Calculated properties

Q: What does r2SCAN+rVV10 with HSE06 band edges give for a film of Pr2O2S(01-11) on MgCN2(01-12) (remark: 4f levels left out)?
A: The ΔEv (Pr2O2S relative to MgCN2) is 0.78 eV and the ΔEc (Pr2O2S relative to MgCN2) is -0.37 eV.

Task: estimate the r2SCAN+rVV10 with HSE06 band edges result for a film of Sc2O3(100) on NaTlO2(10-14).
Answer: ΔEv (Sc2O3 relative to NaTlO2) -0.580 eV and ΔEc (Sc2O3 relative to NaTlO2) 3.28 eV

Q: What does r2SCAN+rVV10 with HSE06 band edges give for a film of P(010) on AgCl(110)?
A: The ΔEv (P relative to AgCl) is 1.14 eV and the ΔEc (P relative to AgCl) is -0.83 eV.

Q: What does r2SCAN+rVV10 with HSE06 band edges give for a film of Ga2AsP(100) [zincblende (110)] on YSF(10-10)?
A: The ΔEv (Ga2AsP relative to YSF) is 1.54 eV and the ΔEc (Ga2AsP relative to YSF) is -0.237 eV.

Q: What does r2SCAN+rVV10 with HSE06 band edges give for a film of RbLuS2(10-14) on tetragonal BaTiO3(210)?
A: The ΔEv (RbLuS2 relative to BaTiO3) is 1.09 eV and the ΔEc (RbLuS2 relative to BaTiO3) is 1.04 eV.

Task: estimate the r2SCAN+rVV10 with HSE06 band edges result for a film of AlSb(100) on CdSnAs2(100), fit 3 (remark: not checked against measurements).
Answer: ΔEv (AlSb relative to CdSnAs2) 0.07 eV and ΔEc (AlSb relative to CdSnAs2) 1.44 eV

Task: estimate the r2SCAN+rVV10 with HSE06 band edges result for P-4m2 Ga2AsP(100) [zincblende (110)] on P-4m2 AlGaAs2(100) [zincblende (110)] (remark: not checked against measurements).
Answer: ΔEv (Ga2AsP relative to AlGaAs2) 0.08 eV and ΔEc (Ga2AsP relative to AlGaAs2) 0.08 eV

Task: estimate the r2SCAN+rVV10 with HSE06 band edges result for a film of MgCl2(0001) on BaTiF6(11-20).
Answer: ΔEv (MgCl2 relative to BaTiF6) 1.70 eV and ΔEc (MgCl2 relative to BaTiF6) 2.06 eV

Task: estimate the r2SCAN+rVV10 with HSE06 band edges result for a film of V2O5(001) on hexagonal CdS(10-10).
Answer: ΔEv (V2O5 relative to CdS) -2.12 eV and ΔEc (V2O5 relative to CdS) -1.47 eV

Q: What does r2SCAN+rVV10 with HSE06 band edges give for a film of MgO(100) on SrS2(001), fit 2?
A: The ΔEv (MgO relative to SrS2) is -0.0995 eV and the ΔEc (MgO relative to SrS2) is 4.22 eV.

Q: What does r2SCAN+rVV10 with HSE06 band edges give for a film of Ba3Nb2O8(0001) on Ba3As2O8(0001)?
A: The ΔEv (Ba3Nb2O8 relative to Ba3As2O8) is 0.171 eV and the ΔEc (Ba3Nb2O8 relative to Ba3As2O8) is 0.0914 eV.

Q: What does r2SCAN+rVV10 with HSE06 band edges give for a film of KBr(100) on NdN(100) (remark: 4f levels left out)?
A: The ΔEv (KBr relative to NdN) is -3.32 eV and the ΔEc (KBr relative to NdN) is 1.70 eV.

Task: estimate the r2SCAN+rVV10 with HSE06 band edges result for Pm-3m BaSnO3(100) on P63/mmc InSe(0001).
Answer: ΔEv (BaSnO3 relative to InSe) -0.86 eV and ΔEc (BaSnO3 relative to InSe) 0.60 eV

Task: estimate the HSE06 result for F-43m BeTe(110) on I-42d CuGaSe2(110), fit 3 (remark: this method missed its lab check).
Answer: ΔEv (BeTe relative to CuGaSe2) 0.05 eV and ΔEc (BeTe relative to CuGaSe2) 1.06 eV

Q: What does r2SCAN+rVV10 with HSE06 band edges give for a film of Ba2ZnBi2(010) on hexagonal CdSe(11-20)?
A: The ΔEv (Ba2ZnBi2 relative to CdSe) is 1.22 eV and the ΔEc (Ba2ZnBi2 relative to CdSe) is -0.20 eV.

Q: What does r2SCAN+rVV10 with HSE06 band edges give for P63/mmc Zr2N2S(0001) on P4/nmm SrHBr(001)?
A: The ΔEv (Zr2N2S relative to SrHBr) is 1.44 eV and the ΔEc (Zr2N2S relative to SrHBr) is -1.91 eV.